Computed values

[r2SCAN+rVV10] Ir (100) on top of CaMnO3 (010): shortest film–substrate distance = 1.98 Å, interface dipole Δ = -0.62 eV
[DFT (r2SCAN)] BaGe4O9 (P321, no. 150), hole self-trapping: polaron binding energy = 0.97 eV, level position above the VBM = 2.42 eV, lattice deformation energy = 1.45 eV
[LDA (VWN)] SiGe (P-6m2), -0.5% biaxial strain in the (0001) plane: computed energy band gap = 0.20 eV; vs experiment: Si0.5Ge0.5 (alloy, amorphous): optical gap 1.43 eV (film, hydrogenated a-Si,Ge:H, about 50 at.% Ge, magnetron sputtered, Tauc plot)
[DFT (r2SCAN)] Ca-Ag-In compound Ca2Ag9In (R-3m, no. 166): average volume per atom = 20.9 Å³ per atom